Formula	Symmetry	Method	Remark	Result
Co2Ge2Si	#164	PBEsol	-	cell volume V 64.12 Å³; number of formula units Z 1
cubic rubidium tetrahydroborate	#216	HSEsol	-	unit-cell volume (24 atoms) 324.5 Å³
magnesium beryllium hydride (Mg3Be7H20)	#4	r²SCANh	-	unit cell volume (Z = 2) 504.6 Å³
YAB (yttrium aluminum borate)	#155	r²SCAN	-	cell volume V (hexagonal axes, 60 atoms) 539.4 Å³
Sr3WO6 (tristrontium tungstate)	#12	r²SCAN	-	unit cell volume (20 atoms) 299.4 Å³
lithium silver protactinium selenide (Li12AgPa3Se16)	#5	r²SCAN	-	unit-cell volume 1384 Å³; number of formula units Z 2; volume per atom 21.63 Å³
yttrium molybdenum manganese silicide (YMoMnSi2)	#119	r²SCAN	-	volume of the conventional unit cell (Z = 2) 171.4 Å³
ZrTaCu	P4/nmm	r²SCAN	-	unit-cell volume 105.0 Å³; number of formula units Z 2
cesium copper fluoride (CsCuF6)	#148	HSE06	doubtful: two programs disagree under PBEsol	unit cell volume (hexagonal axes) 430.2 Å³; number of formula units Z 3
Sc	Fm-3m	PET-OMat-S (machine-learned potential)	-	conventional cell volume 98.63 Å³; number of atoms in the cell 4; volume per atom 24.66 Å³
titanium niobium aluminum carbide (TiNbAlC)	#186	PBEsol	-	unit cell volume (8 atoms) 111.3 Å³; volume per atom 13.91 Å³
MoRh2Pt	Pmm2	LDA	-	volume of the conventional unit cell (Z = 1) 55.89 Å³
fcc cadmium metal	-	PBEsol+SOC	-	volume of the conventional unit cell 84.13 Å³; number of atoms in the cell 4; volume per atom 21.03 Å³
Ru2AgNi	P4mm	MACE-MPA-0 (machine-learned potential)	-	cell volume 56.58 Å³; number of atoms in the cell 4
CePdSn intermetallic	#62	r²SCAN	-	cell volume V 285.1 Å³; number of formula units Z 4
MgAg2SiS4	Pmn21	r²SCAN	-	unit cell volume 346.3 Å³; number of formula units Z 2; volume per atom 21.65 Å³
Ag3TaSSe3	R3m	PBEsol	-	cell volume V (hexagonal axes) 669.0 Å³; number of atoms in the cell 24
Mn5Ru intermetallic	#189	PBEsol	-	volume of the conventional unit cell 65.25 Å³; number of atoms in the cell 6; volume per atom 10.87 Å³
PbSe4	P1	r²SCAN+rVV10	-	cell volume 429.0 Å³; number of formula units Z 3
Y2Sc2Se3S	#6	PET-OMat-S (machine-learned potential)	-	unit cell volume 173.6 Å³; number of formula units Z 1; volume per atom 21.70 Å³
Co10Ni3Pt3 intermetallic	#44	PBEsol	-	cell volume V 364.7 Å³; number of formula units Z 2
ordered Ni2Ge0.5Si0.5	#187	PBE	-	unit-cell volume 68.95 Å³; number of atoms in the cell 6
Ca5Pt3 intermetallic	#140	r²SCAN	-	unit cell volume (32 atoms) 775.0 Å³
tungsten molybdenum sulfide (WMo2S6)	#8	PBE+D3(BJ)	-	volume of the conventional unit cell (18 atoms) 310.2 Å³
LuThNi10	Pmmm	r²SCAN	-	cell volume V 160.0 Å³; number of formula units Z 1
Au3Zn intermetallic	#221	r²SCAN	-	unit-cell volume 66.74 Å³; number of atoms in the cell 4
RbNdSeS	#160	r²SCAN+rVV10	-	cell volume V (hexagonal axes) 367.0 Å³; number of atoms in the cell 12
kanonaite (MnAlSiO5)	-	r²SCAN	-	cell volume V 367.0 Å³; number of formula units Z 4
ordered ScGa0.5Al1.5	#166	BEEF-vdW	-	volume of the unit cell (hexagonal axes, 18 atoms) 322.2 Å³
cesium rubidium lead selenide (CsRbPbSe2)	#12	r²SCAN+rVV10	-	cell volume V (Z = 4) 909.4 Å³
scandium bismuth selenide (ScBiSe3)	#11	PET-OMAD-S (machine-learned potential)	-	unit cell volume (10 atoms) 267.3 Å³
scandium cobalt telluride (Sc6CoTe2)	#189	r²SCAN	-	conventional cell volume (9 atoms) 195.5 Å³; volume per atom 21.72 Å³